Simulation summary

According to r²SCAN, tetragonal intermetallic YSc4In5 [P4/mmm, no. 123] has an E_above_hull of 15 meV/atom, an atomization energy per atom of 3.78 eV atom⁻¹, a density of states at the Fermi energy of 0.57 per eV per atom, a γ_band of 13.4 mJ/(mol K²) and a density ρ of 6.07 g cm⁻³.
According to r²SCAN+rVV10, orthorhombic Ba5S4Br [Immm, no. 71] has an E_above_hull of 11 meV/atom, an atomization energy per atom of 4.84 eV atom⁻¹, a density of states at the Fermi energy of 0.25 per eV per atom, a γ_band of 5.9 mJ/(mol K²) and a density ρ of 4.52 g cm⁻³.
According to r²SCAN, orthorhombic intermetallic Y2Ni2In [Cmmm, no. 65] has an E_above_hull of 0.0 meV/atom, an atomization energy per atom of 4.53 eV atom⁻¹, a density of states at the Fermi energy of 0.53 per eV per atom, a γ_band of 6.20 mJ/(mol K²) and a density ρ of 6.70 g cm⁻³.
At the r²SCAN level, ThPb [I41/amd] shows an E_above_hull of 131 meV/atom, an atomization energy per atom of 4.73 eV atom⁻¹, a density of states at the Fermi energy of 0.86 per eV per atom, a γ_band of 4.04 mJ/(mol K²), a density ρ of 11.85 g cm⁻³ and an energy of formation including the spin-orbit interaction of -0.380 eV atom⁻¹. Measurements on it find a density of 12.51 g/cm³ (tetragonal, related to α-ThSi2, X-ray density, X-ray powder diffraction).
At the r²SCAN+rVV10 level, monoclinic AgGeTeS [Cm, no. 8] shows an E_above_hull of 106 meV/atom, an atomization energy per atom of 3.29 eV atom⁻¹, a density of states at the Fermi energy of 0.17 per eV per atom, a γ_band of 1.64 mJ/(mol K²), a density ρ of 5.67 g cm⁻³ and an energy of formation including the spin-orbit interaction of -0.088 eV atom⁻¹.
At the r²SCAN level, CaC2-type lutetium dicarbide (LuC2) [I4/mmm, no. 139] shows an E_above_hull of 102 meV/atom, an atomization energy per atom of 6.83 eV atom⁻¹, a density of states at the Fermi energy of 0.22 per eV per atom, a γ_band of 1.56 mJ/(mol K²) and a density ρ of 8.67 g cm⁻³. Experimentally, LuC2 (I4/mmm) has a density of 8.728 g/cm³ (X-ray).
According to r²SCAN, orthorhombic iridium silicide Ir2Si [Pnma, no. 62] has an E_above_hull of 75 meV/atom, an atomization energy per atom of 6.80 eV atom⁻¹, a density of states at the Fermi energy of 0.45 per eV per atom, a γ_band of 3.15 mJ/(mol K²), a density ρ of 16.98 g cm⁻³ and an energy of formation including the spin-orbit interaction of -0.463 eV atom⁻¹. In the lab, it shows a density of 17.066 g/cm³ (X-ray).
At the r²SCAN level, orthorhombic intermetallic BaAgAu10 [Pmmm, no. 47] shows an E_above_hull of 36 meV/atom, an atomization energy per atom of 3.49 eV atom⁻¹, a density of states at the Fermi energy of 0.24 per eV per atom, a γ_band of 7.0 mJ/(mol K²), a density ρ of 14.6 g cm⁻³ and an energy of formation including the spin-orbit interaction of -0.232 eV atom⁻¹.
At the r²SCAN level, orthorhombic intermetallic Cr5Mn6Al [Cmmm, no. 65] shows an E_above_hull of 18 meV/atom, an atomization energy per atom of 3.41 eV atom⁻¹, a density of states at the Fermi energy of 0.60 per eV per atom, a γ_band of 17.0 mJ/(mol K²) and a density ρ of 6.01 g cm⁻³.
At the r²SCAN+U level, monoclinic cesium lead plutonium bromide Cs4Pb3PuBr12 [C2/m, no. 12] shows an E_above_hull of 53 meV/atom, a density of states at the Fermi energy of 0.21 per eV per atom, a γ_band of 9.8 mJ/(mol K²), a density ρ of 4.75 g cm⁻³ and a N(E_F) with SOC of 0.39 per eV per atom.
According to r²SCAN, BaRh2Ga2 [Fddd] has an E_above_hull of 0.0 meV/atom, an atomization energy per atom of 4.47 eV atom⁻¹, a density of states at the Fermi energy of 0.06 per eV per atom, a γ_band of 0.70 mJ/(mol K²) and a density ρ of 7.44 g cm⁻³.
At the r²SCAN level, orthorhombic intermetallic Sc2Ni4Ga3 [Cmce, no. 64] shows an E_above_hull of 40 meV/atom, an atomization energy per atom of 4.47 eV atom⁻¹, a density of states at the Fermi energy of 0.54 per eV per atom, a γ_band of 11.43 mJ/(mol K²) and a density ρ of 6.95 g cm⁻³.
According to r²SCAN, orthorhombic cobalt germanide Co3Ge4 [Pnma, no. 62] has an E_above_hull of 88 meV/atom, an atomization energy per atom of 4.24 eV atom⁻¹, a density of states at the Fermi energy of 0.18 per eV per atom, a γ_band of 3.01 mJ/(mol K²) and a density ρ of 8.21 g cm⁻³.
According to r²SCAN+rVV10, trigonal palladium rhodium telluride Pd2RhTe6 [P-31m, no. 162] has an E_above_hull of 0.0 meV/atom, an atomization energy per atom of 3.70 eV atom⁻¹, a density of states at the Fermi energy of 0.32 per eV per atom, a γ_band of 6.84 mJ/(mol K²), a density ρ of 8.21 g cm⁻³ and an energy of formation including the spin-orbit interaction of -0.391 eV atom⁻¹.
According to r²SCAN, CaCu5-type GdFe5 [P6/mmm, no. 191] has an E_above_hull of 4 meV/atom, an atomization energy per atom of 4.55 eV atom⁻¹, a density of states at the Fermi energy of 0.72 per eV per atom, a γ_band of 10.20 mJ/(mol K²) and a density ρ of 7.98 g cm⁻³.
At the r²SCAN level, tetragonal intermetallic Ti8CuAg3 [P4/mmm, no. 123] shows an E_above_hull of 0.0 meV/atom, an atomization energy per atom of 4.23 eV atom⁻¹, a density of states at the Fermi energy of 0.55 per eV per atom, a γ_band of 15.5 mJ/(mol K²) and a density ρ of 6.42 g cm⁻³.
At the r²SCAN level, tetragonal UAsSe [P4/nmm, no. 129] shows an E_above_hull of 0.0 meV/atom, an atomization energy per atom of 4.96 eV atom⁻¹, a density of states at the Fermi energy of 0.54 per eV per atom, a γ_band of 3.84 mJ/(mol K²), a density ρ of 9.37 g cm⁻³ and an energy of formation including the spin-orbit interaction of -1.322 eV atom⁻¹. As measured, it has a density of 9.831 g/cm³ (PbFCl type, X-ray diffraction).
At the r²SCAN+U level, cubic rubidium sodium nickel fluoride Rb4NaNi3F12 [Im-3m, no. 229] shows an E_above_hull of 20 meV/atom, a density of states at the Fermi energy of 0.23 per eV per atom, a γ_band of 11.0 mJ/(mol K²) and a density ρ of 4.58 g cm⁻³.
At the r²SCAN level, TiFe6Si5 [Immm] shows an E_above_hull of 0.0 meV/atom, an atomization energy per atom of 5.04 eV atom⁻¹, a density of states at the Fermi energy of 0.04 per eV per atom, a γ_band of 1.1 mJ/(mol K²) and a density ρ of 6.90 g cm⁻³.
According to r²SCAN, rock-salt tin monophosphide (SnP) has an E_above_hull of 56 meV/atom, an atomization energy per atom of 3.32 eV atom⁻¹, a density of states at the Fermi energy of 0.30 per eV per atom, a γ_band of 1.44 mJ/(mol K²), a density ρ of 5.81 g cm⁻³ and an energy of formation including the spin-orbit interaction of 0.010 eV atom⁻¹. Experiment gives it a density of 5.86 g/cm³ (NaCl type, high-pressure phase quenched to ambient, powder X-ray diffraction).
At the r²SCAN level, tetragonal scandium cobalt aluminum silicide Sc2CoAl4Si2 [I4/mmm, no. 139] shows an E_above_hull of 0.0 meV/atom, an atomization energy per atom of 4.64 eV atom⁻¹, a density of states at the Fermi energy of 0.23 per eV per atom, a γ_band of 4.95 mJ/(mol K²) and a density ρ of 3.52 g cm⁻³.
At the r²SCAN level, tetragonal IrB (iridium monoboride) [P4/nmm, no. 129] shows an E_above_hull of 44 meV/atom, an atomization energy per atom of 6.87 eV atom⁻¹, a density of states at the Fermi energy of 0.29 per eV per atom, a γ_band of 1.36 mJ/(mol K²), a density ρ of 15.78 g cm⁻³ and an energy of formation including the spin-orbit interaction of -0.212 eV atom⁻¹.
At the r²SCAN level, Mg2GaAl [C2/m] shows an E_above_hull of 55 meV/atom, an atomization energy per atom of 2.52 eV atom⁻¹, a density of states at the Fermi energy of 0.34 per eV per atom, a γ_band of 3.24 mJ/(mol K²) and a density ρ of 3.23 g cm⁻³.
According to r²SCAN, orthorhombic intermetallic CaAuZn2 [Cmcm, no. 63] has an E_above_hull of 50 meV/atom, an atomization energy per atom of 2.59 eV atom⁻¹, a density of states at the Fermi energy of 0.47 per eV per atom, a γ_band of 4.44 mJ/(mol K²), a density ρ of 7.56 g cm⁻³ and an energy of formation including the spin-orbit interaction of -0.490 eV atom⁻¹.